{"compound": "Ir3Zn2Ga", "space_group": "Cmmm", "method": "OFR2", "density of states within about 0.4 eV of the Fermi level [states/eV per atom]": 0.462}
{"compound": "Ni5InTe", "space_group": "P4/mmm", "system": "neutral indium monovacancy, 28-atom supercell", "method": "DFT (r2SCAN)", "density of states within about 0.4 eV of the Fermi level [states/eV per atom]": 0.695}
{"compound": "LaZr2CrN4", "space_group": "P2_1/m", "system": "neutral lanthanum-on-zirconium antisite defect, 32-atom supercell", "method": "DFT (PBEsol)", "density of states within about 0.4 eV of the Fermi level [states/eV per atom]": 0.486, "spin polarisation near the Fermi level [%]": -0.04, "net spin moment of the cell [μB]": 0.525}
{"compound": "filled β-Mn-type Mo3Ni2N", "system": "neutral molybdenum monovacancy, 24-atom supercell", "method": "DFT (r2SCAN)", "density of states within about 0.4 eV of the Fermi level [states/eV per atom]": 0.757}
{"compound": "Pt5TlAs", "space_group": "P4/mmm", "system": "neutral platinum-on-arsenic antisite defect, 28-atom supercell", "method": "DFT (PBEsol)", "density of states within about 0.4 eV of the Fermi level [states/eV per atom]": 0.546}
{"compound": "Sc2TaCo3", "space_group": "P4/mmm", "method": "DFT (PBEsol)", "density of states within about 0.4 eV of the Fermi level [states/eV per atom]": 0.820, "spin polarisation near the Fermi level [%]": 4.71, "shear modulus (Hill average) [GPa]": 57.80, "Young's modulus (Hill average) [GPa]": 152.6, "elastic constant C11 [GPa]": 214.6, "elastic constant C12 [GPa]": 109.3}
{"compound": "ScPdGa4", "space_group": "P2_1/m", "system": "neutral palladium-on-gallium antisite defect (6-fold site), 24-atom supercell", "method": "HSE12s", "density of states within about 0.4 eV of the Fermi level [states/eV per atom]": 0.274}
{"compound": "La5Pd5Zn2", "space_group": "C2/m", "method": "hybrid DFT (HSE06)", "density of states within about 0.4 eV of the Fermi level [states/eV per atom]": 0.519}
{"compound": "Nb4GeSe8", "space_group": "P-1", "system": "neutral selenium monovacancy (site 1 of 4), 26-atom supercell", "method": "hybrid DFT (HSE06)", "density of states within about 0.4 eV of the Fermi level [states/eV per atom]": 0.274}
{"compound": "Zr2Ta2FeCo", "space_group": "P4212", "system": "1 + 1 superlattice", "method": "MS2", "density of states within about 0.4 eV of the Fermi level [states/eV per atom]": 1.102}
{"compound": "LaThPt4Si4", "space_group": "Cmmm", "method": "DFT (PBEsol)", "density of states within about 0.4 eV of the Fermi level [states/eV per atom]": 0.579, "shear modulus (Hill average) [GPa]": 47.50, "Young's modulus (Hill average) [GPa]": 129.6, "highest zone-centre vibration of the computed cell [cm⁻¹]": 401.0, "energy of mixing from ThPt2Si2 and LaPt2Si2 in the I4/mmm structure [meV/atom]": -0.576, "Poisson's ratio (Hill average)": 0.364}
{"compound": "trinickel boride", "space_group": "Cmcm", "method": "hybrid DFT (HSE06)", "density of states within about 0.4 eV of the Fermi level [states/eV per atom]": 0.385}
{"compound": "PdAgSn4", "space_group": "P4/mmm", "method": "HSEsol", "remark": "doubtful", "density of states within about 0.4 eV of the Fermi level [states/eV per atom]": 0.412}
{"compound": "BaSrPdAg", "space_group": "F-43m", "system": "neutral barium monovacancy, 32-atom supercell", "method": "r2SCAN+SOC", "density of states within about 0.4 eV of the Fermi level [states/eV per atom]": 0.458}
{"compound": "L12 TiCo3", "space_group": "Pm-3m", "system": "germanium at the cobalt position, 1/24 substitution", "method": "DFT (PBEsol)", "remark": "doubtful", "density of states within about 0.4 eV of the Fermi level [states/eV per atom]": 1.250, "spin polarisation near the Fermi level [%]": -17.19, "net spin moment of the cell [μB]": 5.967, "largest spin moment on one atom [μB]": 0.503}
{"compound": "Nb5RuGe2", "space_group": "P-4m2", "method": "rev-vdW-DF2", "density of states within about 0.4 eV of the Fermi level [states/eV per atom]": 0.541}